## LiCaZn (311̄) surface (space group C2/m, No. 12)
r2SCAN results
work function Φ: 2.92 eV

## Mg₃TcN₄ (110) surface (space group Pmn2₁, No. 31)
r2SCAN results
work function Φ: 2.33 eV

## Heusler Co2MnSb (space group Fm-3m), (111) surface, ending in Mn over Co
r2SCAN results
work function Φ: 3.99 eV

## NbSn₂S₆ (space group C2/m, No. 12), ultrathin sheet, 1 layer thick
r²SCAN+D3(BJ) results
work function Φ: 5.75 eV